{"formula": "ZnCoCr4O8", "sg": "F-43m", "case": "at 600 K", "xc": "r2SCAN+U", "50% thermal conductivity accumulation frequency at 100 nm grain size [1/cm]": 110, "90% thermal conductivity accumulation frequency at 100 nm grain size [1/cm]": 273}